First-principles data

When the Va_{Ta} defect in TaVO5 [P21/c, #14] (site 4e at 0.44 0.75 0.8, in the growth that favours it most) is calculated with r²SCAN with HSE06 band edges (remark: further charges may be stable), the formation energy with Fermi level in mid gap is 7.34 eV.

When the Ge_{As} defect in Hf2RhIrAs2 [Pm, #6] (site 1b at 0.62 0.5 0.38, in the growth that favours it most) is calculated with r²SCAN with HSE06 band edges, the formation energy with Fermi level in mid gap is 0.04 eV.

We ran r²SCAN with HSE06 band edges on the O_{F} defect in LiAuF4 [C2/c, #15] (site 8f at 0.11 0.1 0.68, in the growth that favours it most) and found that its formation energy with Fermi level in mid gap is 2.12 eV.

When the Vac_{O} defect in MgTeO4 [P2/c, #13] (site 4g at 0.24 0.12 0.59, in equilibrium with the phases into which the crystal would decompose) is calculated with r²SCAN with HSE06 band edges (remark: further charges may be stable), the formation energy with Fermi level in mid gap is 1.12 eV.

When Ge on La's site in LaGeBO5 [P31] (in the growth that favours it most) is calculated with r²SCAN with HSE06 band edges, the formation energy with Fermi level in mid gap is 2.39 eV.

When the Si_{N} defect in CuSCN [P63mc, #186] (in equilibrium with the phases into which the crystal would decompose) is calculated with r²SCAN with HSE06 band edges, the formation energy with Fermi level in mid gap is 6.11 eV.

We ran r²SCAN+rVV10 with HSE06 band edges on Se on P's site in AgIn2PSe2 [I-4m2] (in the growth that favours it most) and found that its formation energy with Fermi level in mid gap is -0.01 eV.

When the Ba_{i} defect in Ba2ZnBi2 [Ibam, #72] (in the growth that favours it most) is calculated with r²SCAN+rVV10 with HSE06 band edges, the formation energy with Fermi level in mid gap is 2.89 eV.